When ZrCuGe [P4/nmm] is calculated with OFR2 (remark: doubtful: it includes the strain energy of another functional's geometry), the energy of formation is -0.6 eV per atom. We ran r2SCAN meta-GGA on La2MgTiO6 (lanthanum magnesium titanate) [C2/m] and found that its bulk over shear modulus is 1.90, its longitudinal sound speed is 6.73 km/s, its transverse sound speed is 3.74 km/s, its mean sound speed is 4.17 km/s, its Debye temperature is 540 K and its minimum lattice thermal conductivity is 1.5 W/(m K). We ran r2SCAN meta-GGA on FeHf2ZrN5 [P63/mmc] and found that its net moment is 0.0 μB per atom. We ran r2SCAN meta-GGA on La2W19O57 [P-1] and found that its bulk modulus is 235 GPa. We ran r²SCAN+rVV10 on P6/mmm yttrium disilicide (10-10)/Pca21 cobalt sulfarsenide (010) and found that its shortest distance across is 2.28 Å and its interface dipole is -0.70 eV. When Pm-3m LuPd(100) on Pca21 ZrO2(100) is calculated with r²SCAN+rVV10 (remark: this method failed a lab check: work of separation), the work of separation is 2.32 J/m². We ran r²SCAN+U shifted to the HSE06 gap on Cs2VW3O12 [R-3m] and found that its refractive index at 589 nm (across c) is 2.26 and its refractive index at 589 nm (along c) is 2.43. We ran RS-DDH on K2ScTlI6 [R3] and found that its calculated widest gap near the Fermi level is 4.347 eV and its calculated gap between filled and empty levels is 4.347 eV. When SrAu6Ge [R-3m] is calculated with r2SCAN meta-GGA, the energy of formation is -0.3 eV per atom. When Ca2AgGa [Amm2] is calculated with r2SCAN meta-GGA, the states at the Fermi level is 0.83 per eV per atom. When NaSmSe2 [R-3m] is calculated with r²SCAN+rVV10, the rms displacement along one axis at 0 K (Na) is 0.073 Å, the rms displacement along one axis at 0 K (Sm) is 0.036 Å and the rms displacement along one axis at 0 K (Se) is 0.043 Å. When PbCd4Te2Se3 [Cm] is calculated with HSEsol+SOC, the calculated band gap is 1.8 eV. We ran r2SCAN meta-GGA on a-Ni-Ir-N-Si (29 at.% Ir, 13 at.% N and 5 at.% Si, balance Ni) (remark: a learned potential made the glass) and found that its harmonic heat capacity (100 K) is 0.151 J/(g K), its harmonic heat capacity (150 K) is 0.195 J/(g K), its harmonic heat capacity (200 K) is 0.220 J/(g K), its harmonic heat capacity (250 K) is 0.236 J/(g K), its harmonic heat capacity (300 K) is 0.246 J/(g K) and its harmonic heat capacity (400 K) is 0.258 J/(g K). When P63/mmc Hf3Al3C5(0001)/P41212 tellurium dioxide (101) is calculated with r²SCAN+rVV10, the shortest distance across is 1.76 Å and the interface dipole is -0.40 eV. We ran r2SCAN meta-GGA on double perovskite Ba2ErSbO6 and found that its elastic constant (C11) is 293 GPa, its elastic constant (C12) is 76.9 GPa and its elastic constant (C44) is 82.6 GPa. When RuNiZnGa [F-43m] is calculated with GGA-PBEsol, the resistivity at 300 K is 5 μΩ cm. When the (0 1 2) surface of Al8GeO14 [Pmc21] is calculated with r2SCAN meta-GGA (remark: may be polar), the surface energy is 1.6 J/m². We ran r2SCAN meta-GGA on Ta5Mn4Ni [P4/mmm] and found that its states at Fermi level with spin-orbit coupling is 0.46 per eV per atom and its cohesive energy with spin-orbit coupling is 5.62 eV/atom. When Sn2SbAs3 [Imm2] is calculated with r²SCAN+rVV10, the net moment is 0.0 μB per atom. When Sc2As [Pnma] is calculated with r2SCAN meta-GGA, the states at the Fermi level per eV per atom of its element (Sc 3d) is 0.65, the states at the Fermi level per eV per atom of its element (As 4s) is 0.010 and the states at the Fermi level per eV per atom of its element (As 4p) is 0.056. When Pd3Co [P63/mmc] (biaxially strained by +1.5% in the (0001) plane, cell otherwise fixed) is calculated with mBEEF, the net moment is 0.8 μB per atom. Experiment gives unstrained Pd3Co (phase not stated) a saturation moment per atom of 0.84 μB. We ran r²SCAN+rVV10 on the (103) surface of GeSb4S7 [P21/m] (ending in S over S, half a plane of Ge2S2, Sb, Sb, S, Sb and S) and found that its outer atoms move out from slab middle (S) is -0.20 Å. When ZnV2O4 [I41/a] is calculated with PBEsol+U, the electronic permittivity is 5.98, the ionic permittivity is 6.93, the refractive index is 2.45, the birefringence is 0.135, the reflectance below the gap is 0.176 and the electronic polarisability is 11.0 Å³ per formula unit. We ran r2SCAN meta-GGA on C migration by the interstitial mechanism in AlAs (zinc-blende, charge -2) and found that its migration barrier (in all three dimensions) is 0.94 eV. When LaZrBi [P4/nmm] is calculated with r2SCAN meta-GGA, the lattice constant a is 4.501 Å, the lattice constant c is 8.758 Å, the density is 8.221 g/cm³, the mean distance to the nearest neighbour is 3.190 Å and the mean distance from Bi to its 9 nearest neighbours is 3.251 Å. We ran r2SCAN meta-GGA on Zr2Cu2Al3 [Cmcm] and found that its mean Bader basin volume (Zr) is 16.3 Å³, its mean Bader basin volume (Cu) is 19.1 Å³ and its mean Bader basin volume (Al) is 15.6 Å³. We ran BLYP on Ca2AuMg [P4/mmm] and found that its energy of formation is -0.5 eV per atom. We ran r2SCAN meta-GGA on Ce3N2Te2 [C2/m] and found that its resistivity times mean free path along worst axis is 156 ×10⁻¹⁶ Ω m² and its spin polarisation of current is 100 %. When a substitutionally disordered alloy of ZrGexSi1−xO4 (x = 0.1) [I41/a] is calculated with HSE06 hybrid DFT, the calculated band gap with spin-orbit coupling is 5.97 eV, the calculated least direct gap is 6.09 eV and the calculated gap bowing is 0.19 eV. When La3MnGa5O14 [P321] is calculated with r²SCAN+U, the energy above hull is 0.0 meV/atom and the density is 5.83 g/cm³. When Ag6As4O13F [Cm] is calculated with r2SCAN meta-GGA, the volume is 16 Å³ per atom. When LaScAl2O6 [P-3m1] is calculated with QSGW, the calculated band gap is 6.7 eV.